Simulation summary

Formula  Symmetry  Functional  Remark  Result
tetragonal AuNi$_5$  P4/mmm  HSE12s  doubtful: the cell isn't fully relaxed  conventional cell volume (6 atoms) 78.69 Å³
monoclinic Ag$_4$SiCO$_6$  Pm  PBEsol  -  conventional cell volume 148.5 Å³; number of atoms in the cell 12
wurtzite InSb  -  r2SCAN  -  conventional cell volume (4 atoms) 141.0 Å³; volume per atom 35.24 Å³
monoclinic Nb$_2$TiZrN$_4$  C2/m  PBE  -  conventional cell volume 173.9 Å³; number of formula units Z 2; volume per atom 10.87 Å³